We ran r2SCAN meta-GGA on Tl3MnO6 [R-3, no. 148] and found that its energy above hull is 67 meV/atom, its cohesive energy is 3.74 eV/atom, its states at Fermi level is 0.18 per eV per atom, its unenhanced Sommerfeld coefficient is 4.1 mJ/(mol K²), its density is 9.32 g/cm³ and its formation energy with spin-orbit coupling is -1.058 eV/atom. When ordered Hf0.125Zr0.75Ti0.125 [Amm2, no. 38] is calculated with r2SCAN meta-GGA, the energy above hull is 51 meV/atom, the cohesive energy is 5.61 eV/atom, the states at Fermi level is 0.78 per eV per atom, the unenhanced Sommerfeld coefficient is 1.85 mJ/(mol K²), the density is 7.11 g/cm³ and the formation energy with spin-orbit coupling is 0.038 eV/atom. When Pd6PtGe [Cmmm, no. 65] is calculated with r2SCAN meta-GGA, the energy above hull is 52 meV/atom, the cohesive energy is 4.46 eV/atom, the states at Fermi level is 0.87 per eV per atom, the unenhanced Sommerfeld coefficient is 16.48 mJ/(mol K²), the density is 12.58 g/cm³ and the formation energy with spin-orbit coupling is -0.191 eV/atom. When HfPd2Pt [I4/mmm, no. 139] is calculated with r2SCAN meta-GGA, the energy above hull is 77 meV/atom, the cohesive energy is 5.97 eV/atom, the states at Fermi level is 0.33 per eV per atom, the unenhanced Sommerfeld coefficient is 3.16 mJ/(mol K²), the density is 15.21 g/cm³ and the formation energy with spin-orbit coupling is -0.892 eV/atom.